First-principles data

Crystal	Symmetry	System	Theory	Remark	Result
orthorhombic InSmBa<sub>2</sub>Se<sub>5</sub>	Cmc2<sub>1</sub>	on the r2SCAN+rVV10 structure	r²SCANh	4f levels left out	calculated least direct gap 2.06 eV
monoclinic GaGe<sub>3</sub>Cl<sub>7</sub>	C2/m	-	HSE06	-	calculated least direct gap 3.23 eV; calculated band gap with spin-orbit coupling 3.01 eV
cubic PaHgF<sub>6</sub>	Fm-3m	-	HSE06	-	calculated least direct gap 2.72 eV; calculated band gap with spin-orbit coupling 1.60 eV
hexagonal Fe<sub>2</sub>Se<sub>3</sub>O<sub>9</sub>	P6<sub>3</sub>/m	-	r²SCAN	-	calculated least direct gap 2.02 eV
KCuHfF7	Cmcm	-	HSE06	-	calculated least direct gap 5.02 eV; calculated band gap with spin-orbit coupling 5.01 eV
GdTaO4	P2/c	-	HSE06	-	calculated least direct gap 6.08 eV
monoclinic CrFeKF<sub>6</sub>	C2/c	-	r²SCAN+U	-	calculated least direct gap 3.42 eV
chalcopyrite BeSiP<sub>2</sub>	-	-	HSE06	-	calculated least direct gap 1.87 eV; calculated band gap with spin-orbit coupling 1.86 eV